First-principles data

Ac2 Ca1 In1 N1 (P4/mmm) by r2SCAN+rVV10 → ε$_{2}$^inter(0.5 eV) 33, ε$_{2}$^inter(0.75 eV) 22, ε$_{2}$^inter(1 eV) 17, ε$_{2}$^inter(1.25 eV) 17, ε$_{2}$^inter(1.5 eV) 17, ε$_{2}$^inter(2 eV) 16
Ta3Cr (Pm-3n) by r2SCAN meta-GGA → electronic density of states near the Fermi level (within about 0.2 eV) 0.850 states/eV per atom, spin polarisation of the electronic states near the Fermi level -22.48 %, maximum local spin moment 2.640 μ_B
Ca1 O6 Te1 Zr1 (P$\bar{3}$1c) by r2SCAN meta-GGA → second-order elastic constant C$_{11}$ 242 GPa, second-order elastic constant C$_{12}$ 120 GPa, second-order elastic constant C$_{13}$ 56.1 GPa, second-order elastic constant C$_{33}$ 103 GPa, second-order elastic constant C$_{44}$ 45.0 GPa, second-order elastic constant C$_{15}$ 9.1 GPa
Ca2 Se4 Si1 (Ama2), at 300 K by r2SCAN+rVV10 → cutoff frequency for 50% of the phonon heat transport in 100 nm grains 59 cm⁻¹, cutoff frequency for 90% of the phonon heat transport in 100 nm grains 226 cm⁻¹
BiInO$_{3}$ (bismuth indate) (Pbam), (110) surface plane by r2SCAN meta-GGA → γ$_{surf}$ 0.86 J m-2
AgGaAl4S8 (P-42m) by r2SCAN meta-GGA → Kurtz–Perry effective second-harmonic generation coefficient d$_{KP}$ 5.12 pm/V, maximum second-order NLO coefficient d for co-polarized fundamental and SH waves 7.00 pm/V, Miller coefficient 0.089 pm/V
B16 Fe1 Mn3 (P2/m) by r2SCAN meta-GGA → bulk modulus 280 GPa
Cl8 Li2 Pb1 Ti1 (P$\bar{1}$) by r2SCAN+rVV10 → energy above hull (E$_{hull}$) 56 meV/atom, energy of cohesion 3.62 eV per atom, mass per unit volume 3.16 g/cm³, ΔH$_{f}$ (incl. SOC) -1.783 eV per atom
Ag1 La1 O7 Ta2 (I$\bar{4}$m2) by r2SCAN meta-GGA → shear modulus of elasticity 33.7 GPa, elastic modulus (E) 91.9 GPa, Poisson's ratio ν 0.36, mass per unit volume 7.37 g/cm³, bulk modulus −V(∂P/∂V) 106 GPa, universal anisotropic index 10
Be1 Cd1 Se2 (I$\bar{4}$2d) by phonons at Γ and the response to a field (r2SCAN) → low-frequency dielectric constant used as input to AMSET 9.5, polar phonon effective energy ħω_eff 30 meV
Ba2 O21 Se2 Ta6 (C2/m) by r2SCAN meta-GGA → energy above hull (E$_{hull}$) 0.0 meV/atom, energy of cohesion 6.55 eV per atom, mass per unit volume 6.85 g/cm³, ΔH$_{f}$ (incl. SOC) -2.787 eV per atom
rhombohedral yttrium oxyfluoride (R$\bar{3}$m), interstitial Fe (Fe$_\text{i}$) by r2SCAN with HSE06 band edges (remark: further charges may be stable) → zero-phonon line for electron capture in charge state +2 3.97 eV, d$_{FC}$ (electron capture, initial charge state +2) 1.01 eV, mean phonon energy ħω for electron capture at q = +2 55 meV, lower-bound Huang-Rhys factor for capture of an electron by the defect with charge +2 18.4, classical energy barrier to non-radiative electron capture by the defect in charge state +2 2.18 eV, peak photon energy emitted if electron capture by the +2 charge state is radiative 2.96 eV